First-principles data

Ta5GaGe2 (I4/mcm) was studied in r²SCAN, where its shortest Ga–Ga bond length equals 2.57 Å, its shortest Ta–Ta bond length equals 2.57 Å and its minimum Ta–Ge interatomic distance equals 2.69 Å.
Within r2SCAN+rVV10, RbYCuBr5 (C2/c) is found to have a minimum Cu–Br interatomic distance of 2.43 Å, a minimum Y–Br interatomic distance of 2.77 Å and a minimum Rb–Br interatomic distance of 3.33 Å.
Within r2SCAN+rVV10, Ra3Hf2Se7 (I4/mmm) is found to have a minimum Hf–Se interatomic distance of 2.60 Å and a minimum Ra–Se interatomic distance of 3.31 Å.
Within r²SCAN, SrAg2Zn9 (R-3m) is found to have a shortest Zn–Zn bond length of 2.49 Å, a minimum Ag–Zn interatomic distance of 2.93 Å and a minimum Sr–Zn interatomic distance of 3.02 Å.
C16H20CuMo6N6O22 (P-1) was studied in r2SCAN+rVV10, where its minimum O–H interatomic distance equals 0.97 Å, its minimum N–H interatomic distance equals 1.02 Å, its minimum C–H interatomic distance equals 1.08 Å, its minimum C–N interatomic distance equals 1.34 Å, its shortest C–C bond length equals 1.37 Å and its minimum Mo–O interatomic distance equals 1.70 Å.
C6H8N4S (C2/c) was studied in r2SCAN+rVV10, where its minimum H–N interatomic distance equals 1.02 Å, its minimum C–H interatomic distance equals 1.08 Å, its minimum C–N interatomic distance equals 1.33 Å and its minimum C–S interatomic distance equals 1.69 Å.
Within r²SCAN, HfNiRh4Zn2 (P4/mmm) is found to have a minimum Ni–Rh interatomic distance of 2.58 Å, a minimum Rh–Zn interatomic distance of 2.58 Å and a minimum Hf–Rh interatomic distance of 2.68 Å.
Within r²SCAN, Y2Pd3ZnGa4 (P-4m2) is found to have a minimum Pd–Ga interatomic distance of 2.45 Å, a minimum Zn–Ga interatomic distance of 2.53 Å and a minimum Y–Pd interatomic distance of 3.16 Å.
TlMnBr2Cl (P4/mmm) was studied in r2SCAN+U+rVV10, where its minimum Mn–Cl interatomic distance equals 2.45 Å, its minimum Mn–Br interatomic distance equals 2.66 Å and its minimum Tl–Br interatomic distance equals 3.62 Å.
thulium oxysulfide (P-3m1) was studied in r²SCAN, where its minimum Tm–O interatomic distance equals 2.22 Å and its minimum Tm–S interatomic distance equals 2.83 Å.
Within r²SCAN, HfPdAs (P-62m) is found to have a minimum Pd–As interatomic distance of 2.49 Å and a minimum Hf–As interatomic distance of 2.70 Å.
Within r²SCAN, Ca4ScS5 (I4/mmm) is found to have a minimum Sc–S interatomic distance of 2.65 Å and a minimum Ca–S interatomic distance of 2.73 Å.